First-principles data

We ran r2SCAN+rVV10 on Ba4InP4 (#137) and found that its P 3p-band center vs. E_F (occupied states) is -0.96 eV.